Simulation summary

Ti2MnFe2Si (Cmcm) / r2SCAN meta-GGA / total spin moment per formula unit: 3.82 μB
titanium aluminide (TiAl) (R-3m) / r2SCAN meta-GGA (remark: the magnetic order is undecided) / magnetic moment: 0.8 μB per formula unit
Cs2TlNiBr3Cl3 (I4/mmm) / r2SCAN meta-GGA / magnetic moment per formula unit: 0.00 μB
Sc4CoRu (I422) / r2SCAN meta-GGA / net moment: 0.00 μB/formula unit